* Ti2RhPtAl2 (P-6m2): DFT-r2SCAN field gradient Vzz (Ti) -1.87 ×10²¹ V/m², field gradient's asymmetry (Ti) 0.00, quadrupole coupling size (Ti) 11.2 MHz, highest NQR line (Ti) 2.40 MHz, field gradient Vzz (Rh) 8.42 ×10²¹ V/m², field gradient's asymmetry (Rh) 0.03
* orthorhombic V2CrSi (Ama2, #40): DFT-r2SCAN field gradient Vzz (Cr) 2.13 ×10²¹ V/m², field gradient's asymmetry (Cr) 0.12, quadrupole coupling size (Cr) 7.73 MHz, highest NQR line (Cr) 3.87 MHz, field gradient Vzz (Si) 0.35 ×10²¹ V/m², field gradient's asymmetry (Si) 0.45
* trigonal KTlHgF6 (P312, #149): DFT-r2SCAN field gradient Vzz (F) -8.26 ×10²¹ V/m², field gradient's asymmetry (F) 0.88
* orthorhombic La2Ag2In (Cmmm, #65): DFT-r2SCAN field gradient Vzz (In) 12.3 ×10²¹ V/m², field gradient's asymmetry (In) 0.62, quadrupole coupling size (In) 229 MHz, highest NQR line (In) 37.0 MHz
* orthorhombic Li2AgCuBr4 (Pmn21, #31): r2SCAN+rVV10 field gradient Vzz (Li) -0.012 ×10²¹ V/m², field gradient's asymmetry (Li) 0.69, quadrupole coupling size (Li) 0.012 MHz, highest NQR line (Li) 0.006 MHz, field gradient Vzz (Ag) 0.79 ×10²¹ V/m², field gradient's asymmetry (Ag) 0.13
* Sc2Zr2Co2In5 (P2/m): DFT-r2SCAN field gradient Vzz (Sc) 2.54 ×10²¹ V/m², field gradient's asymmetry (Sc) 0.17, quadrupole coupling size (Sc) 13.5 MHz, highest NQR line (Sc) 2.89 MHz, field gradient Vzz (Zr) -4.80 ×10²¹ V/m², field gradient's asymmetry (Zr) 0.82
* CsAcCdTe3 (Cmcm): r2SCAN+rVV10 field gradient Vzz (Cs) -0.65 ×10²¹ V/m², field gradient's asymmetry (Cs) 0.14, quadrupole coupling size (Cs) 0.054 MHz, highest NQR line (Cs) 0.012 MHz, field gradient Vzz (Cd) -6.83 ×10²¹ V/m², field gradient's asymmetry (Cd) 0.22
* cubic ZrCoNi4 (F-43m, #216): DFT-r2SCAN field gradient Vzz (Zr) 0.00 ×10²¹ V/m², field gradient Vzz (Co) 0.00 ×10²¹ V/m², field gradient Vzz (Ni) -1.13 ×10²¹ V/m², field gradient's asymmetry (Ni) 0.00, quadrupole coupling size (Ni) 4.44 MHz, highest NQR line (Ni) 2.22 MHz
* tetragonal Y2MgIr4Ga3 (P-4m2, #115): DFT-r2SCAN field gradient Vzz (Y) 1.35 ×10²¹ V/m², field gradient's asymmetry (Y) 0.43, field gradient Vzz (Mg) 0.10 ×10²¹ V/m², field gradient's asymmetry (Mg) 0.00, quadrupole coupling size (Mg) 0.501 MHz, highest NQR line (Mg) 0.150 MHz
* tetragonal Zr2PtAl2 (P4/mbm, #127): DFT-r2SCAN field gradient Vzz (Zr) -6.69 ×10²¹ V/m², field gradient's asymmetry (Zr) 0.18, quadrupole coupling size (Zr) 28.5 MHz, highest NQR line (Zr) 8.48 MHz, field gradient Vzz (Al) 1.06 ×10²¹ V/m²
* rhombohedral Pb3TeO6 (R-3, #148): DFT-r2SCAN field gradient Vzz (Pb) -13.5 ×10²¹ V/m², field gradient's asymmetry (Pb) 0.69
* CaMg5Bi4 (P-3m1): r2SCAN+rVV10 field gradient Vzz (Ca) -0.061 ×10²¹ V/m², field gradient's asymmetry (Ca) 0.00, quadrupole coupling size (Ca) 0.060 MHz, highest NQR line (Ca) 0.013 MHz
* GdRu4Sn6 (I-42m): DFT-r2SCAN field gradient Vzz (Gd) 18.8 ×10²¹ V/m², field gradient's asymmetry (Gd) 0.00, quadrupole coupling size (Gd) 579 MHz, highest NQR line (Gd) 289 MHz, field gradient Vzz (Ru) 5.39 ×10²¹ V/m², field gradient's asymmetry (Ru) 0.17
* monoclinic Y4Zr2Sn3N3 (C2/c, #15): DFT-r2SCAN field gradient Vzz (Zr) 4.04 ×10²¹ V/m², field gradient's asymmetry (Zr) 0.27, quadrupole coupling size (Zr) 17.2 MHz, highest NQR line (Zr) 5.08 MHz
* orthorhombic Rb2CuCdF6 (Cmmm, #65): r2SCAN+U field gradient Vzz (Rb) -2.74 ×10²¹ V/m², field gradient's asymmetry (Rb) 0.59, quadrupole coupling size (Rb) 8.85 MHz, highest NQR line (Rb) 4.68 MHz, field gradient Vzz (Cu) 28.4 ×10²¹ V/m², field gradient's asymmetry (Cu) 0.23
* tetragonal HfCo2P2 (I4/mmm, #139): DFT-r2SCAN field gradient Vzz (Hf) -7.86 ×10²¹ V/m², field gradient's asymmetry (Hf) 0.00, quadrupole coupling size (Hf) 640 MHz, highest NQR line (Hf) 137 MHz, field gradient Vzz (Co) -1.57 ×10²¹ V/m², field gradient's asymmetry (Co) 0.00
* orthorhombic Cu4AuGa (Pmmn, #59): DFT-r2SCAN field gradient Vzz (Ga) -1.45 ×10²¹ V/m², field gradient's asymmetry (Ga) 0.58, quadrupole coupling size (Ga) 6.02 MHz, highest NQR line (Ga) 3.17 MHz
* triclinic CaY2VO6 (P1, #1): r2SCAN+U field gradient Vzz (Ca) 2.41 ×10²¹ V/m², field gradient's asymmetry (Ca) 0.24, quadrupole coupling size (Ca) 2.38 MHz, highest NQR line (Ca) 0.506 MHz, field gradient Vzz (V) 6.10 ×10²¹ V/m², field gradient's asymmetry (V) 0.06
* cubic KPbF3 (P213, #198): DFT-r2SCAN field gradient Vzz (F) 3.87 ×10²¹ V/m², field gradient's asymmetry (F) 0.32
* triclinic FeP2TeO8 (P-1, #2): r2SCAN+U field gradient Vzz (Fe) 12.8 ×10²¹ V/m², field gradient's asymmetry (Fe) 0.40, field gradient Vzz (Te) -41.5 ×10²¹ V/m², field gradient's asymmetry (Te) 0.12
* Cs2Ag2HgCl6 (R-3m): r2SCAN+rVV10 field gradient Vzz (Cs) 1.19 ×10²¹ V/m², field gradient's asymmetry (Cs) 0.00, quadrupole coupling size (Cs) 0.098 MHz, highest NQR line (Cs) 0.021 MHz, field gradient Vzz (Ag) 19.7 ×10²¹ V/m², field gradient's asymmetry (Ag) 0.00
* Ca5Ga2As6 (Pbam): DFT-r2SCAN field gradient Vzz (Ga) 6.23 ×10²¹ V/m², field gradient's asymmetry (Ga) 0.05, quadrupole coupling size (Ga) 25.8 MHz, highest NQR line (Ga) 12.9 MHz
* monoclinic Ba2CuZnFe2F14 (C2/c, #15): r2SCAN+U field gradient Vzz (Fe) -2.48 ×10²¹ V/m², field gradient's asymmetry (Fe) 0.42
* YbFePoO6 (P-31c): r2SCAN+U field gradient Vzz (Fe) 1.88 ×10²¹ V/m², field gradient's asymmetry (Fe) 0.02, field gradient Vzz (Po) 7.16 ×10²¹ V/m², field gradient's asymmetry (Po) 0.03, field gradient Vzz (O) 10.7 ×10²¹ V/m², field gradient's asymmetry (O) 0.64
* rhombohedral La2Pd6BAs (R-3m, #166): DFT-r2SCAN field gradient Vzz (La) -0.52 ×10²¹ V/m², field gradient's asymmetry (La) 0.00, quadrupole coupling size (La) 2.61 MHz, highest NQR line (La) 0.560 MHz, field gradient Vzz (B) -0.05 ×10²¹ V/m², field gradient's asymmetry (B) 0.00
* triclinic C20H18CoN6O10 (P-1, #2): r2SCAN+rVV10 field gradient Vzz (Co) -27.4 ×10²¹ V/m², field gradient's asymmetry (Co) 0.08, quadrupole coupling size (Co) 279 MHz, highest NQR line (Co) 59.7 MHz
* monoclinic Ba6AuP2 (C2/m, #12): r2SCAN+rVV10 field gradient Vzz (P) 0.95 ×10²¹ V/m²
* monoclinic Zr2Mn3Fe (C2, #5): DFT-r2SCAN field gradient Vzz (Zr) -2.25 ×10²¹ V/m², field gradient's asymmetry (Zr) 0.97, quadrupole coupling size (Zr) 9.56 MHz, highest NQR line (Zr) 2.54 MHz, field gradient Vzz (Fe) -2.31 ×10²¹ V/m², field gradient's asymmetry (Fe) 0.04
* orthorhombic Ta4GaC2 (Cmcm, #63): DFT-r2SCAN field gradient Vzz (Ga) 1.45 ×10²¹ V/m², field gradient's asymmetry (Ga) 0.22, quadrupole coupling size (Ga) 6.00 MHz, highest NQR line (Ga) 3.02 MHz, field gradient Vzz (C) -0.85 ×10²¹ V/m², field gradient's asymmetry (C) 0.27
* hexagonal SrPtGe (P-6m2, #187): DFT-r2SCAN field gradient Vzz (Sr) -4.45 ×10²¹ V/m², field gradient's asymmetry (Sr) 0.00, quadrupole coupling size (Sr) 32.8 MHz, highest NQR line (Sr) 5.47 MHz, field gradient Vzz (Ge) 7.15 ×10²¹ V/m², field gradient's asymmetry (Ge) 0.00
* tetragonal Au2Ge2Bi (I4/mmm, #139): DFT-r2SCAN field gradient Vzz (Ge) -1.89 ×10²¹ V/m², field gradient's asymmetry (Ge) 0.00, quadrupole coupling size (Ge) 8.94 MHz, highest NQR line (Ge) 1.49 MHz, field gradient Vzz (Bi) -25.4 ×10²¹ V/m², field gradient's asymmetry (Bi) 0.00
* rhombohedral ordered Cs0.5Rb0.375K0.125Br (R-3m, #166): r2SCAN+rVV10 field gradient Vzz (Rb) 1.16 ×10²¹ V/m², field gradient's asymmetry (Rb) 0.39, quadrupole coupling size (Rb) 3.73 MHz, highest NQR line (Rb) 1.91 MHz, field gradient Vzz (K) 0.31 ×10²¹ V/m², field gradient's asymmetry (K) 0.00